Q: What does hybrid DFT (HSE06) give for V_O in Na₄PbO₄ (P-1) (2i position, fractional coordinates 0.01, 0.69, 0.62) (remark: further charges may be stable)?
A: The double donor level (2+/1+) above E_v is 1.32 eV, the double donor level (2+/1+) below E_c is 1.50 eV, the donor level (1+/0) above E_v is 1.55 eV and the donor level (1+/0) below E_c is 1.26 eV.

Q: What does DFT (r2SCAN) give for defect chalcopyrite HgAl₂S₄ (remark: signs depend on the cell's orientation)?
A: The electronic contribution to the Pockels coefficient r41 is -2.19 pm/V, the electronic contribution to the Pockels coefficient r63 is -2.03 pm/V, the electronic contribution to the Pockels coefficient r51 is 0.60 pm/V and the electronic contribution to the Pockels coefficient r13 is 0.56 pm/V.

Task: estimate the DFT (r2SCAN) result for Ag₃ClF₃ (P-1).
Answer: energy separation to the next valence band of the same spin 0.13 eV

Q: What does DFT (r2SCAN) give for Ce2Ru2Al (Cmce)?
A: The Ce 5d partial density of states at the Fermi level per eV per Ce atom is 0.64, the Ce 4f partial density of states at the Fermi level per eV per Ce atom is 1.50, the Ru 4d partial density of states at the Fermi level per eV per Ru atom is 0.30 and the Al 3p partial density of states at the Fermi level per eV per Al atom is 0.51.

When BeS (F-43m) is measured, the cohesive energy is 824 kJ/mol (heats of formation). When BeS (ZnS type, F-43m) is measured, the density is 2.36 g/cm³.
Task: estimate the DFT (r2SCAN) result for wurtzite BeS (P63mc).
Answer: hull distance 8 meV/atom, E_coh 4.59 eV/atom and mass per unit volume 2.36 g cm⁻³

Task: estimate the DD-RSH-CAM result for N_Te in AgZnGaTe₃ (Cm) (on the 2a site, fractional coordinates 0.83, 0, 0.08).
Answer: acceptor level (0/1-) above E_v 0.03 eV and acceptor level (0/1-) below E_c 1.21 eV

Task: estimate the r2SCAN+rVV10 result for CsGdCdSe₃ (Cmcm).
Answer: atomization energy per atom 4.01 eV/atom

Q: What does DFT (r2SCAN) give for CaPdGa₂Al (Imm2)?
A: The number of electrons in occupied 3p states per Al atom is 2.1 and the occupied Al 3p band center relative to the Fermi level is -3.41 eV.

Q: What does DFT (r2SCAN) give for GaGe₂AsH₂Cl₂ (P3m1)?
A: The calculated Kane energy at the minimum direct band gap is 11.76 eV.

Q: What does DFT (r2SCAN) give for Pb2ZnPuO8 (C2/m)?
A: The Pu–O nearest-neighbor distance is 1.85 Å, the Zn–O nearest-neighbor distance is 1.95 Å and the Pb–O nearest-neighbor distance is 2.14 Å.

Q: What does DFT (r2SCAN) give for MnCo5Ga2 (I4/mmm)?
A: The magnetic moment on the manganese atom is 3.26 Bohr magnetons and the magnetic moment on the gallium atom is -0.06 Bohr magnetons.

Q: What does DFT (r2SCAN) give for Li₂Mg₃Si₂ (R3m)?
A: The hull distance is 11 meV/atom, the E_coh is 2.75 eV/atom and the mass per unit volume is 1.86 g cm⁻³.